Calculated properties

Formula; Space group; System; Method; Remark; Result
tetragonal Pd₄Pt₄Au; I4/mmm; -; r²SCAN; -; "plasma frequency 6.02 eV; rms Fermi velocity 3.83 ×10⁵ m/s; resistivity times mean free path 6.55 ×10⁻¹⁶ Ω m²; lowest plasma frequency 5.89 eV; highest plasma frequency 6.08 eV; resistivity times mean free path along best axis 6.46 ×10⁻¹⁶ Ω m²"
film of BaS(100) on Ba₂PCl(101̄4); -; -; r2SCAN+rVV10; -; "work of separation 0.903 J/m²; shortest distance across 3.15 Å; interface dipole 0.0520 eV"
fluorite PuO₂; -; chlorine atom occupying an oxygen lattice site (Cl_O), 1 in 16; PBEsol+U; doubtful; "density of states within about 0.4 eV of the Fermi level 0.797 states/eV per atom; spin polarisation near the Fermi level 100 %"
1L-BiOCl/WSi₂(110) interface; -; -; r2SCAN+rVV10; the sheet didn't stay whole; "unrelaxed work of separation 0.516 J/m²; spacing 2.846 Å; work function of the contact 4.317 eV; change of vacuum level on adding the sheet -0.085 eV"